Compound & Symmetry & Functional & Result \\
\hline
V$_4$Mo$_3$W & Fmmm, orthorhombic & HISS & conventional cell volume 455.4 Å³; number of formula units Z 4 \\
K3FeAs2O6 & P-3m1 & r2SCAN+U & volume of the conventional unit cell (Z = 1) 187.3 Å³ \\
TmPtSn & P-62m, hexagonal & PBE & unit-cell volume 193.0 Å³; number of formula units Z 3 \\
SrRhSn & P4/nmm, tetragonal & SevenNet-l3i5 (machine-learned potential) & volume of the unit cell (6 atoms) 163.6 Å³ \\
NaTa6C6 & I4/mmm & r2SCAN & cell volume 323.7 Å³; number of atoms in the cell 26; volume per atom 12.45 Å³ \\
Si$_2$BAs & I-42d, tetragonal & r2SCAN+rVV10 & volume of the conventional unit cell (Z = 4) 258.2 Å³ \\
YSeF & P4/nmm & SevenNet-l3i5 (machine-learned potential) & cell volume V 125.8 Å³; number of formula units Z 2 \\
KRbY$_2$Cd$_2$As$_4$ & Cm, monoclinic & PET-MAD-S 1.6 (machine-learned potential) & unit-cell volume 544.5 Å³; number of atoms in the cell 20 \\
GaAl$_2$PAs$_2$ & P3m1, trigonal & HSE06 & unit cell volume 132.2 Å³; number of atoms in the cell 6; volume per atom 22.03 Å³ \\
Sr$_5$SSe$_4$ & I4/mmm, tetragonal & MACE-MPA-0 (machine-learned potential) & unit cell volume 612.0 Å³; number of formula units Z 2 \\
TiAg$_2$ & I4/mmm, tetragonal & PBEsol & unit cell volume (Z = 2) 98.64 Å³ \\
AgInTe2 & I-42d & r2SCAN+D3(BJ) & unit cell volume (Z = 4) 535.5 Å³ \\
MgSnI$_4$ & P-3m1, trigonal & r2SCAN & conventional cell volume (6 atoms) 237.5 Å³; volume per atom 39.59 Å³ \\
Fe$_2$CoPtNi$_2$ & P4mm, tetragonal & r2SCAN & unit cell volume 71.95 Å³; number of formula units Z 1 \\
LiLa$_2$TaO$_6$ & R-3, rhombohedral & MACE-MPA-0 (machine-learned potential) & unit cell volume (hexagonal axes, Z = 3) 389.5 Å³ \\
Hg$_3$Zn$_5$Se$_8$ & P3m1, trigonal & PET-OMat-S (machine-learned potential) & cell volume V (16 atoms) 419.0 Å³ \\